* rhombohedral PtSn₃S₇Se [#160]: DFT (PBEsol) (remark: doubtful: two programs disagree under PBEsol) effective mass of electrons 0.50 m_e